| formula | space group | theory | mixing enthalpy with respect to P21/c LiH₄PCO₃ and P21/c LiH₄AsCO₃ [meV per atom] |
|---|---|---|---|
| Li₄H₁₆AsP₃C₄O₁₂ | P1, No. 1 | r2SCAN+D3(BJ) | 0.365 |